Computed values

* YScO₃ (#62): r²SCAN self-trapped hole level depth 1.83 eV, self-trapping energy of the hole polaron 0.471 eV
* Li₁₅CuAl₁₆O₃₂ (#3): r²SCAN self-trapped hole level depth 2.19 eV, self-trapping energy of the hole polaron 1.13 eV